Calculated properties

Compound	Space group	Functional	Result
trigonal barium strontium oxide (BaSr2O3)	P-3m1, #164	r²SCAN	slope of Eg(T) at 300 K from lattice expansion alone 0.07 meV/K; thermal-expansion term of the zero-point band-gap renormalisation 13 meV; band gap shift at 300 K due to zero-point and thermal lattice expansion 28 meV
cubic ordered ZnTe0.25Se0.75	P-43m, #215	r²SCAN	electron-phonon contribution to the band gap temperature coefficient at 300 K (fixed lattice) -0.32 meV/K; explicit (electron-phonon) part of the zero-point shift of Eg -54 meV; explicit electron-phonon contribution to the Eg shift at 300 K (zero-point plus thermal) -125 meV
triclinic lutetium zirconium oxide (Lu4Zr3O12)	P1, #1	r²SCAN	slope of Eg(T) at 300 K from lattice expansion alone 0.02 meV/K; thermal-expansion term of the zero-point band-gap renormalisation 6 meV; band gap shift at 300 K due to zero-point and thermal lattice expansion 12 meV